Simulation summary

Zn3STe2 in C222
functional: Stillinger-Weber (force field)
cell volume: 610.9 Å³
number of formula units Z: 4
volume per atom: 25.46 Å³